Calculated properties

Compound & Symmetry & Method & Remark & Bulk over shear modulus & Longitudinal sound speed [km/s] & Transverse sound speed [km/s] & Mean sound speed [km/s] & Debye temperature [K] & Minimum lattice thermal conductivity [W/(m K)] \\
\hline
CaNiGa & P4/nmm & DFT (r2SCAN) & metallic, and in good metals electrons carry most of the heat & 1.85 & 4.40 & 2.46 & 2.74 & 301 & 0.71 \\
LaRh2GeSi & I4mm & DFT (r2SCAN) & metallic, and in good metals electrons carry most of the heat & 1.66 & 5.31 & 3.07 & 3.41 & 386 & 0.92 \\
SrHgO2 & R-3m & DFT (r2SCAN) & - & 4.56 & 3.52 & 1.45 & 1.64 & 179 & 0.48 \\
Ca2Ni3AgAs4 & P-4m2 & DFT (r2SCAN) & metallic, and in good metals electrons carry most of the heat & 2.66 & 4.84 & 2.42 & 2.72 & 313 & 0.81 \\
Ni8Te & I4/mmm & DFT (r2SCAN) & metallic, and in good metals electrons carry most of the heat & 2.44 & 5.51 & 2.84 & 3.18 & 419 & 1.2 \\
TiNb4Sn & Cmmm & DFT (r2SCAN) & metallic, and in good metals electrons carry most of the heat & 2.77 & 5.34 & 2.63 & 2.96 & 334 & 0.85 \\
beta-Y2Si2O7 & C2/m & DFT (r2SCAN) & - & 2.38 & 7.60 & 3.95 & 4.42 & 559 & 1.6 \\
MgHfNb2N4 & P2/m & DFT (r2SCAN) & metallic, and in good metals electrons carry most of the heat & 1.78 & 7.41 & 4.20 & 4.67 & 630 & 1.8 \\
Dy5Au2Bi & I4/mcm & DFT (r2SCAN) & metallic, and in good metals electrons carry most of the heat & 2.54 & 3.05 & 1.55 & 1.74 & 173 & 0.38 \\
CaMgGe & Pnma & DFT (r2SCAN) & - & 1.19 & 5.75 & 3.62 & 3.99 & 417 & 0.89 \\
Ba8AgAu5 & I-4 & DFT (r2SCAN) & metallic, and in good metals electrons carry most of the heat & 3.87 & 2.12 & 0.93 & 1.05 & 94 & 0.20 \\
C22H28Cd2Cl2N4O6 & P-1 & r2SCAN+rVV10 & - & 2.55 & 3.23 & 1.64 & 1.84 & 249 & 0.75 \\